| crystal | space group | case | experimental value | method | remark | result |
|---|---|---|---|---|---|---|
| CB4Cl6O | #160 | at 1.5 gigapascals | - | r2SCAN+D3(BJ) | doubtful | hole effective mass (harmonic mean over directions) 5.664 m_e |
| strontium zinc silicide Sr4Zn3Si | #25 | - | - | DFT (r2SCAN) | - | E_form -0.28 eV atom⁻¹ |
| La-Mg-Ga compound La2MgGa6 | #164 | - | - | DFT (r2SCAN) | - | CIELAB lightness L* 84; a* coordinate in CIELAB color space -1; CIE b* 1; C* value in CIELAB color space 1 |
| Mg-Y-Ir-Ga compound MgYIr2Ga2 | #164 | - | - | DFT (PBEsol) | - | bulk modulus K 119 GPa |
| magnesium manganese iron oxide Mg30MnFeO32 | #123 | - | - | hybrid DFT (HSE06) | - | magnitude of the largest Mn magnetic moment within atomic spheres 4.20 Bohr magnetons; magnitude of the largest Fe magnetic moment within atomic spheres 3.40 Bohr magnetons |
| Mn-Rh-Al compound MnRh2Al3 | #123 | - | - | DFT (r2SCAN) | - | nearest-neighbour bond length d(Rh–Al) 2.57 Å; nearest-neighbour bond length d(Mn–Al) 2.63 Å |
| ZnNi2F6 | P42/mnm | at 300 K | - | r2SCAN+U | - | cubic anharmonic force as a percentage of the harmonic force at classical thermal displacements 21; Γ_4ph as a percentage of Γ_total for heat-carrying phonons 9; off-diagonal contribution to lattice thermal conductivity in percent 6 |
| NaCaSb | P-62m | - | - | the relaxation of a second structure type (r2SCAN) | - | DFT band gap in the ZrBeSi-type structure 0.42 eV |
| calcium cobalt osmium oxide CaCoOsO6 | #149 | - | - | r2SCAN+U | - | magnetic moment per atom 0.00 Bohr magnetons per atom |
| W-Rh compound W2Rh | #139 | - | - | DFT (r2SCAN) | - | spectral reflectance R(λ) at 450 nm 64 %; spectral reflectance R(λ) at 550 nm 60 %; spectral reflectance R(λ) at 633 nm 62 %; spectral reflectance R(λ) at 650 nm 62 % |
| copper aluminum sulfide CuAlS2 | #194 | ε_[11-20] = +2.4%, uniaxial | unstrained CuAlS2 (I-42d): band gap = 3.45 eV | hybrid DFT (HSE06) | - | calculated direct gap Eg,dir 2.728 eV |
| Ni-Au-Bi compound NiAuBi3 | #12 | - | - | DFT (r2SCAN) | - | C_abs/V of a small sphere in water (400–700 nm) 12 μm²/μm³; C_abs/V of a small sphere in water (700–1350 nm) 3.8 μm²/μm³ |
| titanium gallium antimonide Ti6GaSb2 | #189 | - | - | DFT (r2SCAN) | - | unscreened free-carrier plasma energy ħω_p 1.77 eV; minimum Drude plasma frequency over polarization directions 1.31 eV; lowest plasmon frequency 17.44 eV; solar absorptance at zero transmittance 45 %; fraction of daylight transmitted by a 10-nm-thick film 29 %; hyperbolic spectral bandwidth Δ(ħω) 0.00 eV |
| Al2Ga3P4Sb | #160 | (11-20) face, thickness t = 3.9 Å | - | hybrid DFT (HSE06) | - | surface electron affinity χ 3.46 eV |
| barium silver gold selenide BaAgAuSe2 | #67 | - | - | r2SCAN with spin–orbit coupling | The undoped crystal's own electrons and holes change the coefficient by 10 μV/K or more up to 10¹⁸ per cm³ at 900 K, and the second set's often at heavier doping and lower temperature too. Those values hang on the gap, and on giving electrons and holes the same relaxation time. r2SCAN usually makes a gap too narrow. HSE06 gives these bands a gap of 1.26 eV | relaxation-time-normalized electrical conductivity of the undoped crystal parallel to the a axis at 600 K 0.0015 ×10¹⁸ per Ω m s; relaxation-time-normalized electrical conductivity of the undoped crystal parallel to the a axis at 900 K 0.048 ×10¹⁸ per Ω m s; ratio of b-axis electrical conductivity to relaxation time at 600 K without doping 0.0019 ×10¹⁸ per Ω m s; ratio of b-axis electrical conductivity to relaxation time at 900 K without doping 0.058 ×10¹⁸ per Ω m s; c-axis electrical conductivity per relaxation time σ/τ of the undoped material at 600 K 0.00063 ×10¹⁸ per Ω m s; c-axis electrical conductivity per relaxation time σ/τ of the undoped material at 900 K 0.021 ×10¹⁸ per Ω m s |
| Ag2BaSiSe4 | #121 | - | - | r2SCAN and r2SCAN+rVV10 | has imaginary modes | electronic contribution to the dielectric constant 6.63; ionic contribution to the dielectric constant 3.99; optical index n 2.58; n_max − n_min 0.241; reflectivity below the band gap 0.194; electronic polarizability αe 32.0 Å³ per formula unit |
| Zr-Mn-Ga compound Zr2MnGa2 | #127 | - | - | DFT (r2SCAN) | - | magnetic moment per atom 0.00 Bohr magnetons per atom |
| CsInC2O6 | #148 | - | - | DFT (r2SCAN) | - | distance to the convex hull 0.0 meV atom⁻¹; cohesive energy 5.27 eV atom⁻¹; density 4.02 g/cm^3 |
| Rb2CrF4 | I4/mmm | - | - | DFT (PBEsol) | - | ΘD (elastic) 257.3 K |
| Cu(100) (Fm-3m) with a Ti3AlC(100) (Pm-3m) overlayer | - | - | - | r2SCAN+rVV10 | - | work per unit area to separate the interface into two free surfaces 3.40 J/m²; shortest film–substrate distance 2.07 Å; work function difference (Ti3AlC minus Cu) -0.121 eV |
| HfTi2Ru4Al | Pmmm | - | - | DFT-LDA | doubtful: it includes the strain energy of another functional's geometry | mixing energy relative to Hf3Ru4Al and Ti3Ru4Al in the Pmmm structure 25.94 meV atom⁻¹ |
| stannite-type CdCu2SiTe4 | - | - | - | r2SCAN+rVV10 | - | principal EFG component Vzz at the Si site -0.096 ×10²¹ V/m²; silicon electric field gradient (EFG) asymmetry parameter 0.00; principal EFG component Vzz at the Te site 38.8 ×10²¹ V/m²; tellurium electric field gradient (EFG) asymmetry parameter 0.32 |
| BaFe(PO4)F2 | P21/c | - | - | r2SCAN+U | - | mean Bader basin volume V_Bader of Ba 23.4 Å³; mean Bader basin volume V_Bader of Fe 7.3 Å³; mean Bader basin volume V_Bader of P 2.8 Å³; mean Bader basin volume V_Bader of O 14.6 Å³; mean Bader basin volume V_Bader of F 12.9 Å³ |
| M-type TaHoO4 | - | F dopant on an O site, at (0.16, 0.29, 0.66), Wyckoff 8f, defect E_form minimized over allowed chemical potentials | - | r2SCAN with HSE06 band edges | - | E_form at the VBM (q = +1) -3.42 eV; E_form at the VBM (q = 0) 0.96 eV; E_form at the VBM (q = -1) 6.33 eV |
| Mg-Ru-Rh-Sn compound Mg3Ru2RhSn3 | #189 | - | - | DFT (r2SCAN) | - | Drude plasma frequency 3.57 eV; √⟨v_F²⟩ 4.37 ×10⁵ m/s; bulk resistivity × electron mean free path 17.8 ×10⁻¹⁶ Ω m²; lowest plasma frequency ωp 3.09 eV; largest intraband plasma frequency 3.79 eV; ρλ along the most favorable axis 16.2 ×10⁻¹⁶ Ω m² |
| Co-Al compound CoAl7 | #225 | - | - | DFT (r2SCAN) | - | density 3.513 g/cm^3; mean nearest-neighbour distance 2.746 Å; cell length a 7.767 Å; ⟨d⟩ from the Al site to its 12 NNs 2.746 Å |
| La6YRh4 | P1 | - | - | DFT (r2SCAN) | - | ρλ product along the least favorable axis 38.9 ×10⁻¹⁶ Ω m² |
| Ti2Cr4C3As3 | C2/c | - | - | DFT (r2SCAN) | - | partial DOS of Ti 3d states at EF per eV and Ti atom 0.37; partial DOS of Cr 3d states at EF per eV and Cr atom 0.56; partial DOS of C 2p states at EF per eV and C atom 0.087; partial DOS of As 4s states at EF per eV and As atom 0.011; partial DOS of As 4p states at EF per eV and As atom 0.18 |
| Ba2GeO4 | Pna21 | - | Ba2GeO4 (orthorhombic, Pnma): density = 5.71 g/cm³ | DFT (r2SCAN) | - | distance to the convex hull 0.0 meV atom⁻¹; cohesive energy 5.48 eV atom⁻¹; density 5.72 g/cm^3 |
| Y2Ti2O5S2 | I4/mmm | - | band gap = 1.9 eV | DD-RSH-CAM with spin-orbit coupling | - | calculated bandgap 2.63 eV |
| rubidium zinc antimonide Rb4ZnSb2 | #166 | - | - | hybrid DFT (HSE06) | - | conduction-band effective mass 0.24 m_e |
| InGa2Al2N5 | R3m | - | - | SevenNet-l3i5 (machine-learned potential) | - | lowest q = 0 optical phonon frequency ν_opt (minus sign if imaginary) 72.25 cm⁻¹ |